compound & space group & method & remark & result \\
\hline
ZnV2O4 & I41/a & r2SCAN+U & - & magnetic moment 0.00 μB/formula unit \\
Cs2BaHgSiTe5 & Pnma & r²SCAN & - & total magnetic moment 0.00 μB per formula unit \\
Nb5CrN6 & C2/m & GGA-PBEsol & not the ground state & net magnetic moment 2.61 μB per formula unit \\
PbTiO$_2$ & P2/c & r2SCAN+U+rVV10 & - & total spin moment 0.03 μB per formula unit \\
FeNiSi$_2$ & P2$_1$ & GGA-PBE & - & total spin moment 0.00 μB/formula unit \\
monoclinic Ce$_{2}$PbK$_{3}$S$_{6}$ & C2/m & r2SCAN+rVV10 & - & total spin moment per formula unit 0.00 μB \\
NaLaRhH$_6$ & Pmmm & r2SCAN+rVV10 & - & magnetic moment 0.00 μB per formula unit \\
CsTaTe3 & P63/mmc & optB86b-vdW & - & magnetic moment per formula unit 0.00 μB \\